1. hexagonal TiP in P6_3/mmc: r²SCAN volume 15.8 Å³ per atom
2. Ni3S2(10-11)/PdP2O6(210) interface: r²SCAN+rVV10 shortest distance across 1.95 Å, interface dipole -2.59 eV
3. Ta2VB6 in P6/mmm: r²SCAN theoretical band gap with spin-orbit coupling 0.00 eV
4. monoclinic C15H6F4INO in P2_1: r²SCAN+rVV10 energy above hull 356 meV/atom, cohesive energy 5.35 eV/atom, density 2.18 g/cm³, formation energy with spin-orbit coupling -0.272 eV/atom
5. L12 TiPt3 in Pm-3m, +1% uniaxial strain along [111]: GGA-PBEsol lowest optical phonon at the zone centre (negative if imaginary) 99.25 cm⁻¹
6. tetragonal NbTaScO6 in P4_2nm: r²SCAN electrons per atom (filled shells, O 2p) 4.9, band centre from the valence band top (filled shells, O 2p) -5.45 eV
7. cubic NiScLiSi in F-43m, +2.4% equibiaxial strain in (001): GGA-PBEsol theoretical smallest direct gap 1.036 eV
8. triclinic RbYSeO3Cl2 in P-1: r²SCAN highest polar longitudinal frequency 861 cm-1
9. orthorhombic GaBi3S6 in Cmc2_1, Bi_i, optimal growth conditions for forming the defect: r²SCAN+rVV10 with HSE06 band edges formation energy with Fermi level in mid gap 0.92 eV
10. monoclinic Ge5As2Te8 in C2/m: r²SCAN+rVV10 energy of formation 0.03 eV per atom
11. monoclinic ScNiLa2O6(10-1) slab in P2_1/c, O-terminated, with O and O beneath: r²SCAN+U outer atoms move out from slab middle (O) -0.36 Å
12. rhombohedral WPuO6 in R-3: HSE theoretical band gap 2.05 eV
13. trigonal Zn2BeMgSe4 in P3m1: SevenNet-0 (machine-learned potential) energy of formation -0.83 eV per atom
14. Zr(0001)/PbF2(111) interface: r²SCAN+rVV10 with HSE06 band edges (remark: this method failed a lab check: a barrier's change between two metals on one substrate) electron barrier 1.86 eV, hole barrier 3.57 eV
15. tetragonal GaZn2Cu9 in P4/mmm: r²SCAN bulk modulus 149 GPa
16. amorphous Ge30Sb19Sn12Te39: r²SCAN+rVV10 (remark: a learned potential made the glass) harmonic heat capacity (500 K) 0.227 J/(g K), harmonic heat capacity (600 K) 0.227 J/(g K)
17. ilmenite NbLiO3, under uniaxial strain of +2.25% in the [1-100] direction: QSGW theoretical smallest direct gap 6.901 eV [lab value: unstrained NbLiO3 (R3c): smallest direct gap = 4.3 eV (single crystal, 298 K, direct transition)]
18. monoclinic ScBeRbSe3 in P2_1/m: r²SCAN+rVV10 theoretical band gap 1.94 eV
19. tetragonal Pd3Pt2 in I4/mmm, +1.5% equibiaxial strain in (110): EAM (force field) (remark: without LO-TO splitting) top optical phonon 190 cm⁻¹
20. Sc4PdAu2Zn in R-3m: r²SCAN electrons per atom (filled shells, Zn 3d) 9.9, band centre from the Fermi level (filled shells, Zn 3d) -7.37 eV
21. Ca5Cd4Al in P4/mmm: rev-vdW-DF2 (remark: doubtful: it includes the strain energy of another functional's geometry) energy of formation -0.36 eV per atom
22. monoclinic PdFeLaSb2 in P2_1/m: r²SCAN energy of formation -0.67 eV per atom
23. monoclinic Y4SbAsSe2 in P2/m: r²SCAN+rVV10 elastic constant (C11) 138 GPa, elastic constant (C12) 38.8 GPa, elastic constant (C13) 55.1 GPa, elastic constant (C22) 141 GPa, elastic constant (C23) 56.5 GPa, elastic constant (C33) 124 GPa
24. anti-ThCr2Si2-type BiLa2O2, +1.6% equibiaxial strain in (001): HSE lowest optical phonon at the zone centre (negative if imaginary) 53.49 cm⁻¹
25. hexagonal ScTe in P6_3/mmc: PBEsol with spin–orbit coupling highest phonon energy 29 meV
26. cubic Al3RhSc4 in Im-3m: r²SCAN shear modulus 56 GPa, Young's modulus 141 GPa
27. monoclinic IrSnS4 in P2/m: r²SCAN+rVV10 volume 20.4 Å³ per atom
28. hexagonal Zn3Mn in P6_3/mmc: r²SCAN magnetisation 0.76 T, spin polarisation at Fermi level -33 %
29. amorphous Si29.4Li7.8O62.8: r²SCAN+rVV10 (remark: a learned potential made the glass) mean Born charge (Li) 1.05 e, mean Born charge (O) -1.61 e, mean Born charge (Si) 3.16 e
30. hexagonal Al3CuCo2Zr3 in P-62m: r²SCAN elastic constant (C11) 242 GPa, elastic constant (C12) 64.0 GPa, elastic constant (C13) 104 GPa, elastic constant (C33) 203 GPa, elastic constant (C44) 113 GPa
31. I41/amd Mo2N(001) on P-421m BaSe3(100): r²SCAN+rVV10 shortest distance across 2.61 Å, interface dipole -1.39 eV
32. monoclinic InS in C2/m: r²SCAN electronic permittivity by r2SCAN 6.91